Q: What does r²SCAN give for Au₂Hf₂In (space group #136)?
A: The unit cell volume (Z = 4) is 397.6 Å³.

Q: What does r²SCAN give for CaAl2S4 (space group Fd-3m)?
A: The cell volume is 1180 Å³, the number of atoms in the cell is 56 and the volume per atom is 21.07 Å³.

Task: estimate the r²SCAN result for H₁₂LaNi₄Sr₃ (space group #229).
Answer: unit-cell volume (Z = 2) 393.6 Å³ and volume per atom 9.840 Å³

Q: What does SevenNet-l3i5 (machine-learned potential) give for O₄Sn₃Zn (space group #65) (remark: doubtful: it relaxed to a cell whose proportions differ from the given one's by over 8%)?
A: The unit cell volume is 238.2 Å³, the number of atoms in the cell is 16 and the volume per atom is 14.89 Å³.

Q: What does r²SCAN give for OSTa (space group #65)?
A: The conventional cell volume is 184.5 Å³, the number of atoms in the cell is 12 and the volume per atom is 15.37 Å³.

Task: estimate the r2SCAN+U+rVV10 result for VF4 (space group Fdd2).
Answer: conventional cell volume 952.8 Å³ and number of formula units Z 16

Task: estimate the GGA-PBEsol result for Ge₃La₄SiZn₄ (space group #5).
Answer: cell volume 530.6 Å³, number of atoms in the cell 24 and volume per atom 22.11 Å³

Q: What does r²SCAN give for Ni4PtAu (space group P4/mmm)?
A: The unit cell volume (6 atoms) is 75.72 Å³.

Q: What does GFN1-xTB (tight binding) give for Al₂AsP (space group #160)?
A: The unit cell volume (hexagonal axes) is 257.4 Å³ and the number of formula units Z is 3.

Q: What does r2SCAN+U give for Cr₂FeLi₃O₆ (space group #12)?
A: The volume of the conventional unit cell (Z = 2) is 212.9 Å³.

Task: estimate the r2SCAN+rVV10 result for BBe₂Cl₂KO₃ (space group #155).
Answer: conventional cell volume (hexagonal axes) 436.3 Å³, number of formula units Z 3 and volume per atom 16.16 Å³

Task: estimate the r²SCAN result for K₃Mn₄O₁₇Ta₃ (space group #156).
Answer: unit-cell volume (27 atoms) 301.1 Å³

Task: estimate the r2SCAN+SOC result for CuGeNb (space group #139).
Answer: unit-cell volume (12 atoms) 177.0 Å³

Q: What does r2SCAN+rVV10 give for Rb₄S₄Sn (space group #218)?
A: The unit cell volume is 2420 Å³ and the number of atoms in the cell is 72.

Task: estimate the PET-OMat-S (machine-learned potential) result for GaAl4N2P3 (space group R3m).
Answer: unit cell volume (hexagonal axes) 500.3 Å³ and number of atoms in the cell 30

Q: What does GGA-PBE give for AlGa₇P₈ (space group #156)?
A: The cell volume V is 335.5 Å³ and the number of atoms in the cell is 16.

Q: What does r²SCAN give for CdPbSeSn₂Te₃ (space group #47)?
A: The cell volume V (8 atoms) is 245.2 Å³ and the volume per atom is 30.65 Å³.

Task: estimate the r²SCAN result for Ni₃Sb₄Zr₃ (space group #220).
Answer: unit cell volume 751.6 Å³ and number of formula units Z 4

Q: What does r²SCAN give for AlGe4 (space group P-1)?
A: The unit-cell volume (Z = 8) is 898.4 Å³.

Q: What does GGA-PBEsol give for CGePb₄ (space group #8)?
A: The cell volume (Z = 2) is 344.5 Å³.

Q: What does MACE-MPA-0 (machine-learned potential) give for CrLi₈ (space group #139) (remark: doubtful: it relaxed to a cell whose proportions differ from the given one's by over 8%)?
A: The cell volume is 351.1 Å³ and the number of atoms in the cell is 18.

Q: What does GGA-PBEsol give for CoMn (space group #221)?
A: The unit cell volume (2 atoms) is 22.18 Å³.

Q: What does DFT-LDA give for B20 CoGe (space group #198)?
A: The volume of the unit cell is 92.68 Å³, the number of formula units Z is 4 and the volume per atom is 11.59 Å³.

Task: estimate the r2SCAN+rVV10 result for SrPdSnSb (space group Cmcm).
Answer: unit cell volume 417.0 Å³, number of formula units Z 4 and volume per atom 26.06 Å³